Computed values

| Compound | Space group | System | Method | Remark | ZPL for capture of a valence-band hole (initial charge state -1) [eV] | Relaxation energy for hole capture in charge state -1 [eV] | Mean phonon energy ħω for hole capture at q = -1 [meV] | Classical hole capture barrier (q = -1) [eV] | Peak photon energy emitted if hole capture by the -1 charge state is radiative [eV] | Emission bandwidth at 300 K for hole capture by a center of charge -1 [eV] |
|---|---|---|---|---|---|---|---|---|---|---|
| In3AlAs4 | P-43m | O on As's site | r²SCAN+rVV10 with HSE06 band edges | further charges may be stable | 0.69 | 0.35 | 21 | 0.08 | 0.34 | 0.32 |